Calculated properties

Q: What does r2SCAN give for Sc12Ni5Sn [Immm]?
A: The paramagnetic Curie–Weiss temperature is 6.1 K.

Task: estimate the r²SCAN+U result for Cu3TaNbO8 [P1].
Answer: paramagnetic Curie–Weiss temperature -18 K

Task: estimate the r2SCAN result for Ba2NiOsO6 [P-3m1].
Answer: paramagnetic Curie–Weiss temperature 155 K

Q: What does r2SCAN give for K3Li2HgF9 [P-3m1]?
A: The paramagnetic Curie–Weiss temperature is -30 K.

Q: What does r²SCAN+U+rVV10 give for CsMgMoCl6 [P312]?
A: The paramagnetic Curie–Weiss temperature is -1.5 K.

Q: What does r2SCAN give for FeRuAlSi [F-43m]?
A: The paramagnetic Curie–Weiss temperature is 80 K.

Q: What does r2SCAN give for MnAlP [Pnma] (remark: With all its spins parallel, the crystal lies 95 meV per spin above this order in r2SCAN, which is far less than in the model. So its spins don't follow the model, and none of these values can be relied on)?
A: The paramagnetic Curie–Weiss temperature is -637 K.

Task: estimate the r²SCAN+rVV10 result for NiIn2Se4 [P1].
Answer: paramagnetic Curie–Weiss temperature -83 K